Calculated properties

We ran DFT (r2SCAN) on BiCuW2O8 in P-1, no. 2 and found that its shear modulus is 45.3 GPa, its elastic modulus (E) is 117 GPa, its Poisson's coefficient ν is 0.29, its ρ_calc is 7.98 g cm⁻³, its B is 79.8 GPa and its universal anisotropy index A^U is 1.3.
When Sc3RuPd2Ga3 in P-62m, no. 189 is calculated with DFT (r2SCAN), the shear modulus is 44.4 GPa, the elastic modulus (E) is 119 GPa, the Poisson's coefficient ν is 0.34, the ρ_calc is 7.21 g cm⁻³, the B is 122 GPa and the universal anisotropy index A^U is 0.16.
When Hf5O9S in P21/c is calculated with DFT (r2SCAN), the shear modulus is 112 GPa and the elastic modulus (E) is 288 GPa.
When Ni7Si in Fm-3m, no. 225 is calculated with DFT (r2SCAN), the shear modulus is 104 GPa and the elastic modulus (E) is 271 GPa.
We ran DFT (r2SCAN) on LaZnTl in P6_3/mmc, no. 194 and found that its shear modulus is 41.1 GPa, its elastic modulus (E) is 100 GPa, its Poisson's coefficient ν is 0.22, its ρ_calc is 8.63 g cm⁻³, its B is 56.9 GPa and its universal anisotropy index A^U is 0.58.
When SrNi2B2N in I4/mmm, no. 139 is calculated with DFT (r2SCAN), the shear modulus is 75.3 GPa, the elastic modulus (E) is 195 GPa, the Poisson's coefficient ν is 0.29, the ρ_calc is 5.94 g cm⁻³, the B is 157 GPa and the universal anisotropy index A^U is 0.85.
We ran DFT (r2SCAN) on BaPd(PO4)2 in R-3, no. 148 and found that its shear modulus is 47.6 GPa, its elastic modulus (E) is 116 GPa, its Poisson's coefficient ν is 0.22, its ρ_calc is 4.75 g cm⁻³, its B is 64.4 GPa and its universal anisotropy index A^U is 1.8.
When TlGaF6 in R-3, no. 148 is calculated with r2SCAN+rVV10, the shear modulus is 27 GPa and the elastic modulus (E) is 66 GPa.
We ran DFT (r2SCAN) on PdAuGa in P-62m, no. 189 and found that its shear modulus is 38.8 GPa, its elastic modulus (E) is 107 GPa, its Poisson's coefficient ν is 0.38, its ρ_calc is 13.1 g cm⁻³, its B is 144 GPa and its universal anisotropy index A^U is 2.8.
When Mg2BiN in R-3m, no. 166 is calculated with DFT (r2SCAN), the shear modulus is 38.2 GPa, the elastic modulus (E) is 98.1 GPa, the Poisson's coefficient ν is 0.28, the ρ_calc is 6.41 g cm⁻³, the B is 73.1 GPa and the universal anisotropy index A^U is 4.9.
When Ba3Ga2Sn4 in C2/m, no. 12 is calculated with DFT (r2SCAN), the shear modulus is 27.1 GPa, the elastic modulus (E) is 65.8 GPa, the Poisson's coefficient ν is 0.21, the ρ_calc is 5.70 g cm⁻³, the B is 37.9 GPa and the universal anisotropy index A^U is 0.81.
When Rh2ZrIn in I4/mmm, no. 139 is calculated with DFT (r2SCAN), the shear modulus is 75.5 GPa, the elastic modulus (E) is 199 GPa, the Poisson's coefficient ν is 0.32, the ρ_calc is 10.1 g cm⁻³, the B is 183 GPa and the universal anisotropy index A^U is 0.54.
When Rh3PdAl4 in P4/mmm, no. 123 is calculated with DFT (r2SCAN), the shear modulus is 92.4 GPa, the elastic modulus (E) is 240 GPa, the Poisson's coefficient ν is 0.30, the ρ_calc is 8.05 g cm⁻³, the B is 201 GPa and the universal anisotropy index A^U is 0.50.
We ran DFT (r2SCAN) on Ir2B3 in P6_3/mmc, no. 194 and found that its shear modulus is 111 GPa, its elastic modulus (E) is 297 GPa, its Poisson's coefficient ν is 0.34, its ρ_calc is 13.6 g cm⁻³, its B is 288 GPa and its universal anisotropy index A^U is 1.4.
We ran r2SCAN+rVV10 on Y5GaTe4 in I4/m and found that its shear modulus is 37.5 GPa, its elastic modulus (E) is 94.1 GPa, its Poisson's coefficient ν is 0.25, its ρ_calc is 5.97 g cm⁻³, its B is 63.7 GPa and its universal anisotropy index A^U is 1.3.
We ran DFT (r2SCAN) on Li5Sc6Cu6BeGa4Al in P1, no. 1 and found that its shear modulus is 54 GPa and its elastic modulus (E) is 134 GPa.
When Zr3Ru2Cu in P4/mmm, no. 123 is calculated with DFT (r2SCAN), the shear modulus is 68.5 GPa, the elastic modulus (E) is 181 GPa, the Poisson's coefficient ν is 0.32, the ρ_calc is 8.62 g cm⁻³, the B is 164 GPa and the universal anisotropy index A^U is 0.14.
When LaY3Mo4O14 in P-1, no. 2 is calculated with r2SCAN+U, the shear modulus is 90.9 GPa, the elastic modulus (E) is 236 GPa, the Poisson's coefficient ν is 0.30, the ρ_calc is 6.02 g cm⁻³, the B is 192 GPa and the universal anisotropy index A^U is 0.03.
When Ta7Nb5 in Cmmm, no. 65 is calculated with DFT (r2SCAN), the shear modulus is 43.7 GPa, the elastic modulus (E) is 122 GPa, the Poisson's coefficient ν is 0.39, the ρ_calc is 13.3 g cm⁻³, the B is 191 GPa and the universal anisotropy index A^U is 0.21.
When GaAlSeS in P3m1 is calculated with r2SCAN+rVV10, the shear modulus is 19.3 GPa, the elastic modulus (E) is 48.3 GPa, the Poisson's coefficient ν is 0.25, the ρ_calc is 3.71 g cm⁻³, the B is 25.7 GPa and the universal anisotropy index A^U is 4.7.
We ran DFT (r2SCAN) on LaRuGa2 in Pnma, no. 62 and found that its shear modulus is 40.8 GPa, its elastic modulus (E) is 108 GPa, its Poisson's coefficient ν is 0.33, its ρ_calc is 7.92 g cm⁻³, its B is 103 GPa and its universal anisotropy index A^U is 0.93.
When Ru2O2F3 in C2/c, no. 15 is calculated with DFT (r2SCAN), the shear modulus is 66.0 GPa, the elastic modulus (E) is 168 GPa, the Poisson's coefficient ν is 0.27, the ρ_calc is 6.22 g cm⁻³, the B is 119 GPa and the universal anisotropy index A^U is 2.1.
When Ni2PtCu in I4/mmm, no. 139 is calculated with DFT (r2SCAN), the shear modulus is 80.0 GPa, the elastic modulus (E) is 213 GPa, the Poisson's coefficient ν is 0.33, the ρ_calc is 12.9 g cm⁻³, the B is 213 GPa and the universal anisotropy index A^U is 0.73.
We ran DFT (r2SCAN) on RbAuAl2Te4 in I41/acd and found that its shear modulus is 9 GPa and its elastic modulus (E) is 23 GPa.
When MgZnAsI in P-3m1, no. 164 is calculated with DFT (r2SCAN), the shear modulus is 13 GPa and the elastic modulus (E) is 33 GPa.
We ran r2SCAN+rVV10 on Sn4As3Se in C2/m, no. 12 and found that its shear modulus is 29.0 GPa, its elastic modulus (E) is 76.3 GPa, its Poisson's coefficient ν is 0.32, its ρ_calc is 6.70 g cm⁻³, its B is 69.5 GPa and its universal anisotropy index A^U is 0.51.
When Ca2Co2Rh2IrB4 in Fmmm, no. 69 is calculated with DFT (r2SCAN), the shear modulus is 84.6 GPa, the elastic modulus (E) is 220 GPa, the Poisson's coefficient ν is 0.30, the ρ_calc is 7.48 g cm⁻³, the B is 182 GPa and the universal anisotropy index A^U is 0.25.
We ran DFT (r2SCAN) on NbV4W in F-43m, no. 216 and found that its shear modulus is 85.6 GPa, its elastic modulus (E) is 228 GPa, its Poisson's coefficient ν is 0.33, its ρ_calc is 9.14 g cm⁻³, its B is 225 GPa and its universal anisotropy index A^U is 0.00.
We ran DFT (r2SCAN) on Hf3Au in Pm-3n and found that its shear modulus is 66.5 GPa, its elastic modulus (E) is 172 GPa, its Poisson's coefficient ν is 0.29, its ρ_calc is 15.1 g cm⁻³, its B is 136 GPa and its universal anisotropy index A^U is 0.39.
We ran r2SCAN+rVV10 on CaGa2Te4 in I422, no. 97 and found that its shear modulus is 17.0 GPa, its elastic modulus (E) is 43.3 GPa, its Poisson's coefficient ν is 0.27, its ρ_calc is 5.30 g cm⁻³, its B is 31.0 GPa and its universal anisotropy index A^U is 1.8.
We ran DFT (r2SCAN) on BaSrMgIn in F-43m, no. 216 and found that its shear modulus is 14.2 GPa, its elastic modulus (E) is 35.4 GPa, its Poisson's coefficient ν is 0.25, its ρ_calc is 4.06 g cm⁻³, its B is 23.2 GPa and its universal anisotropy index A^U is 2.6.
When GeSe2 in P2_1/c, no. 14 is calculated with r2SCAN+rVV10, the shear modulus is 8 GPa and the elastic modulus (E) is 21 GPa. Experiment gives GeSe2 (amorphous) a shear modulus of 10 GPa and a Young's modulus of 27.5 GPa.